CaB₃O₆H (space group Pna2₁, No. 33), (010) slab, OH-terminated, with O beneath by r²SCAN → surface energy γ 0.8 J/m2
Pd₆Ba₂SbTe (space group C2/m, No. 12) by r²SCAN → antimony 5p occupation number per atom 3.7, centroid of the occupied Sb 5p PDOS (EF = 0) -3.50 eV, tellurium 5s occupation number per atom 1.7, centroid of the occupied Te 5s PDOS (EF = 0) -12.64 eV, tellurium 5p occupation number per atom 4.5, centroid of the occupied Te 5p PDOS (EF = 0) -4.32 eV